DFT results

C3H8N4O2 (P2_1/c) | r²SCAN+rVV10 | C11 16.7 GPa | C12 6.7 GPa | C13 11.9 GPa | C22 32.6 GPa | C23 14.7 GPa | C33 23.4 GPa
CuO8P2SrZn (P-1) | r2SCAN | C45 3.5 GPa | C46 3.2 GPa | C56 6.0 GPa
C10H6CdN10O6 (C2/c) | r²SCAN+rVV10 | C11 24.4 GPa | C12 15.1 GPa | C13 19.6 GPa | C22 22.8 GPa | C23 16.1 GPa | C33 35.2 GPa
SrNb3S6 (P63/mcm) | r2SCAN | C11 157 GPa | C12 43.3 GPa | C13 26.0 GPa | C33 104 GPa | C44 23.9 GPa
Ge4Ni5Sr2 (C2/m) | r2SCAN | C44 56.1 GPa | C55 27.5 GPa | C66 26.2 GPa | C15 5.2 GPa | C25 -3.5 GPa | C35 20.7 GPa
HfTiCSb (P63mc) | r2SCAN | C11 194 GPa | C12 147 GPa | C13 101 GPa | C33 255 GPa | C44 107 GPa
RhTa (P4/mmm) | r2SCAN | C11 410 GPa | C12 157 GPa | C13 190 GPa | C33 423 GPa | C44 115 GPa | C66 33.0 GPa
HfFe4P12 (Im-3) | r2SCAN | C11 367 GPa | C12 74.2 GPa | C44 126 GPa
Cl4InTlZn (P2_1/m) | r²SCAN+rVV10 | C11 29.2 GPa | C12 9.0 GPa | C13 13.1 GPa | C22 34.2 GPa | C23 10.3 GPa | C33 35.0 GPa
La(BF4)3 (P63/m) | r2SCAN | C11 21.7 GPa | C12 12.7 GPa | C13 18.0 GPa | C33 72.4 GPa | C44 17.5 GPa
Ga2MnNi3 (P-3m1) | r2SCAN (remark: elastically unstable) | C11 282 GPa | C12 137 GPa | C13 91.7 GPa | C33 310 GPa | C44 37.8 GPa | C14 -54.2 GPa
CrGaO6V2 (R3) | r²SCAN+U | C15 -19.5 GPa
Al4CaLaNi2 (Amm2) | r2SCAN | C11 141 GPa | C12 57.0 GPa | C13 45.4 GPa | C22 153 GPa | C23 48.5 GPa | C33 86.3 GPa
C24H30Ho2O18P6 (P-1) | r²SCAN+rVV10 | C24 -1.2 GPa | C25 3.0 GPa | C26 3.3 GPa | C34 -12.9 GPa | C35 -6.9 GPa | C36 -0.8 GPa
potassium gallium hydride (Pnma) | r2SCAN | C44 4.8 GPa | C55 7.8 GPa | C66 10.2 GPa
Y3CuAu3 (Imm2) | r2SCAN | C44 17.3 GPa | C55 9.0 GPa | C66 29.9 GPa
sodium aurate (Cmcm) | r2SCAN | C44 16.2 GPa | C55 2.1 GPa | C66 8.8 GPa
Cs2CuCl4 (Pnma) | r²SCAN+rVV10 | C44 2.8 GPa | C55 7.3 GPa | C66 4.8 GPa
CrRuSiV (F-43m) | r2SCAN | C11 356 GPa | C12 172 GPa | C44 137 GPa
CuNb2Se4S2 (C2/m) | r²SCAN+rVV10 | C11 39.2 GPa | C12 11.8 GPa | C13 21.7 GPa | C22 163 GPa | C23 26.8 GPa | C33 127 GPa
AlGa2Ti6 (P-62m) | r2SCAN | C11 201 GPa | C12 68.3 GPa | C13 95.6 GPa | C33 124 GPa | C44 79.3 GPa
LaFeSn2 (P-1) | r2SCAN | C11 120 GPa | C12 38.2 GPa | C13 58.6 GPa | C22 96.1 GPa | C23 56.7 GPa | C33 88.1 GPa
LiCdPO4 (Pna21) | r2SCAN | C11 118 GPa | C12 46.5 GPa | C13 71.7 GPa | C22 116 GPa | C23 44.0 GPa | C33 158 GPa
Ca3OSe2 (C2/c) | r2SCAN | C46 -2.4 GPa
Ca2N4TaTi (P2/m) | r2SCAN | C11 409 GPa | C12 98.7 GPa | C13 94.0 GPa | C22 416 GPa | C23 95.6 GPa | C33 417 GPa
thortveitite-type yttrium disilicate | r2SCAN | C11 311 GPa | C12 91.7 GPa | C13 111 GPa | C22 202 GPa | C23 123 GPa | C33 204 GPa
Pt6Sc5Sn (Immm) | r2SCAN | C44 47.0 GPa | C55 21.7 GPa | C66 37.5 GPa
GdCOB (Cm) | r²SCAN and HSE06 | C44 28.9 GPa | C55 45.3 GPa | C66 53.1 GPa | C15 2.7 GPa | C25 -0.1 GPa | C35 4.6 GPa
Ti2NbSe6 (C2/m) | r²SCAN+rVV10 | C46 19.4 GPa
HfLa2O5 (Pnma) | r2SCAN | C11 193 GPa | C12 109 GPa | C13 95.9 GPa | C22 271 GPa | C23 125 GPa | C33 221 GPa
BiCrNiO5 (P-1) | r²SCAN+U | C44 39.9 GPa | C55 51.2 GPa | C66 38.0 GPa | C14 4.1 GPa | C15 -1.2 GPa | C16 9.7 GPa
Au6Cu2Pd (C2/m) | r2SCAN | C46 6.0 GPa